DFT results

Task: estimate the BEEF-vdW result for alpha-lithium metaborate.
Answer: conventional cell volume (16 atoms) 158.4 Å³ and volume per atom 9.900 Å³

Q: What does PET-MAD-S 1.6 (machine-learned potential) give for Cr2GaC MAX phase (space group P63/mmc)?
A: The conventional cell volume is 86.84 Å³ and the number of atoms in the cell is 8.

Task: estimate the DFT-r2SCAN result for Ni1 Pd3 Zn2 (space group P4/mmm, tetragonal).
Answer: conventional cell volume (Z = 1) 81.47 Å³

Q: What does r2SCAN+rVV10 give for F4 Nb4 O12 Pb1 Sn3 (space group P1, triclinic)?
A: The conventional cell volume is 332.9 Å³, the number of atoms in the cell is 24 and the volume per atom is 13.87 Å³.

Task: estimate the PET-MAD-S 1.6 (machine-learned potential) result for K1 Sb1 Se2 (space group P2/c, monoclinic).
Answer: conventional cell volume 530.8 Å³, number of atoms in the cell 16 and volume per atom 33.18 Å³

Q: What does r2SCAN+rVV10 give for NaMn3Cl8 (space group C2/m)?
A: The conventional cell volume (24 atoms) is 545.8 Å³ and the volume per atom is 22.74 Å³.

Q: What does DFT-r2SCAN give for BiCuSe2 (space group R-3m)?
A: The conventional cell volume (hexagonal axes) is 269.0 Å³ and the number of formula units Z is 3.

Task: estimate the rev-vdW-DF2 result for Pb1 Sb2 Te4 (space group R3̄m, rhombohedral).
Answer: conventional cell volume (hexagonal axes, 21 atoms) 697.6 Å³

Q: What does PET-OMat-S+D3(BJ) (machine-learned potential) give for Cl2 I2 Zr1 (space group C2/c, monoclinic)?
A: The conventional cell volume is 682.5 Å³, the number of atoms in the cell is 20 and the volume per atom is 34.13 Å³.

Q: What does DFT-r2SCAN give for N3 Zr5 (space group C2/c, monoclinic)?
A: The conventional cell volume (32 atoms) is 485.1 Å³.

Task: estimate the r2SCAN+rVV10 result for Au1 Ba1 Sc1 Te3 (space group P2₁/m, monoclinic).
Answer: conventional cell volume (Z = 2) 367.3 Å³

Q: What does PBEsol+D3(BJ) give for ZnCuS2 (space group P-4m2)?
A: The conventional cell volume (Z = 1) is 70.23 Å³.